Task: estimate the r2SCAN+rVV10 result for FeCoRhSbAs4 (Cc).
Answer: density 7.92 g/cm³, energy above competing phases 70 meV/atom and cohesive energy 4.15 eV/atom

Q: What does DFT (r2SCAN) give for Sr4Ru3O12 (Pmn21)?
A: The density is 5.79 g/cm³, the energy above competing phases is 12 meV/atom, the cohesive energy is 5.22 eV/atom and the states at Fermi level is 0.28 per eV per atom.

Task: estimate the DFT (r2SCAN) result for Sr2CoPd6 (Fm-3m).
Answer: density 8.46 g/cm³, energy above competing phases 128 meV/atom, cohesive energy 4.01 eV/atom and states at Fermi level 0.33 per eV per atom

Experiment gives TlGaSe2 (C2/c) a density of 6.4 g/cm³.
Q: What does r2SCAN+rVV10 give for thallium gallium diselenide (TlGaSe2) (P41212)?
A: The density is 6.47 g/cm³, the energy above competing phases is -81 meV/atom and the cohesive energy is 3.37 eV/atom.

Q: What does DFT (r2SCAN) give for PbCu2O4 (I41/a)?
A: The density is 7.92 g/cm³, the energy above competing phases is 27 meV/atom, the cohesive energy is 3.96 eV/atom and the states at Fermi level is 0.31 per eV per atom.

Task: estimate the DFT (r2SCAN) result for Ti8N7 (P4332).
Answer: density 5.27 g/cm³, energy above competing phases 4 meV/atom, cohesive energy 6.61 eV/atom and states at Fermi level 0.44 per eV per atom

Task: estimate the DFT (r2SCAN) result for NaNi28Zn22Ga5 (C2/m).
Answer: density 8.73 g/cm³, energy above competing phases 32 meV/atom, cohesive energy 3.43 eV/atom and states at Fermi level 0.30 per eV per atom

Task: estimate the r2SCAN+rVV10 result for LiBiS2 (R-3m).
Answer: density 5.49 g/cm³, energy above competing phases -9 meV/atom and cohesive energy 3.45 eV/atom

Task: estimate the DFT (r2SCAN) result for In4CuO7 (C2/m) (at 16 GPa).
Answer: density 8.016 g/cm³, mean distance to the nearest neighbour 2.014 Å, shortest distance from In to its first shell of neighbours 2.076 Å, longest distance from In to its first shell of neighbours 2.514 Å and change in volume -19.41 %

When ScN (Fm-3m) is measured, the density is 4.21 g/cm³ (B1) and the cohesive energy is 6.7 eV per atom (rock-salt).
Q: What does r2SCAN+rVV10 give for rock salt scandium mononitride?
A: The density is 4.33 g/cm³ and the cohesive energy is 6.75 eV/atom.

Q: What does DFT (r2SCAN) give for Ga5PAs4 (Imm2)?
A: The density is 5.077 g/cm³, the mean distance to the nearest neighbour is 2.417 Å, the lattice constant a is 3.979 Å, the lattice constant b is 19.88 Å, the lattice constant c is 5.618 Å and the mean distance from the Ga site to its 4 nearest neighbours is 2.435 Å.

Task: estimate the DFT (r2SCAN) result for CsAgI2 (C2/c).
Answer: density 4.60 g/cm³, energy above competing phases 11 meV/atom and cohesive energy 2.57 eV/atom

Q: What does a learned potential give for amorphous SiO2-La2O3-Al2O3 (21.3 mol% La2O3 and 20.6 mol% Al2O3, balance SiO2)?
A: The density is 3.817 g/cm³, the number density is 70.41 atoms/nm³ and the mean coordination of the cations is 5.032.

Task: estimate the DFT (r2SCAN) result for BaSrIrO4 (Cmmm).
Answer: density 7.760 g/cm³, mean distance to the nearest neighbour 2.173 Å, lattice constant a 5.633 Å, lattice constant b 12.99 Å and lattice constant c 5.627 Å

Q: What does DFT (r2SCAN) give for Er6MnAl5O18 (P-1)?
A: The density is 8.06 g/cm³ and the energy above competing phases is 18 meV/atom.

Q: What does DFT (r2SCAN) give for NaCaGaNF (P4/nmm)?
A: The density is 3.74 g/cm³, the energy above competing phases is 42 meV/atom, the cohesive energy is 3.99 eV/atom and the states at Fermi level is 0.08 per eV per atom.